PdPt9 (space group P4/m), (121) surface plane by r2SCAN => surface energy 1.67 J/m²
PtGeSi (space group P21/c) by r2SCAN => field gradient Vzz (Ge) 3.11 ×10²¹ V/m², quadrupole coupling size (Ge) 14.7 MHz, highest NQR line (Ge) 2.44 MHz, field gradient Vzz (Si) -3.97 ×10²¹ V/m², field gradient's asymmetry (Si) 0.87
alumotantite (AlTaO4) by r2SCAN => specific heat at 300 K 0.388 J/(g K)
Na3NpCl6 (space group R-3) by r2SCAN+rVV10 => hole mass (along c) 13 m_e
LiICl4 (space group P21/c) by r2SCAN+rVV10 => nearest neighbours (Li–Cl) 2.47 Å, nearest neighbours (I–Cl) 2.52 Å
YSF (space group R-3m) by r2SCAN => bulk over shear modulus 2.24, longitudinal sound speed 5.76 km/s, transverse sound speed 3.05 km/s, mean sound speed 3.41 km/s, Debye temperature 377 K, minimum lattice thermal conductivity 0.91 W/(m K)
Hf2Co3Zn2 (space group C2/m) by r2SCAN => theoretical band gap 0.00 eV
amorphous Si28Ge19Se40S13 by r2SCAN with HSE06's shift (remark: a learned potential made the glass) => refractive index at 1550 nm 2.604
Li4Ca2MgSi2N6 (space group C2/m), Cr on Mg's site, in the growth that favours it most by r2SCAN with HSE06 band edges (remark: further charges may be stable) => formation energy with Fermi level at valence band top (charge -2) 9.62 eV
Rb2(O2)(OH) (space group Fmmm) by r2SCAN => hole mass (along c) 4.5 m_e, hole mass (along a) 5.7 m_e, hole mass (along b) 33 m_e
Fr4ZnP2 (space group R-3m) by r2SCAN+rVV10 => distance to the next valence band 0.27 eV
La2Sc3In4 (space group P21/c) by r2SCAN => field gradient Vzz (La) 6.19 ×10²¹ V/m², field gradient's asymmetry (La) 0.17, quadrupole coupling size (La) 30.8 MHz, highest NQR line (La) 6.59 MHz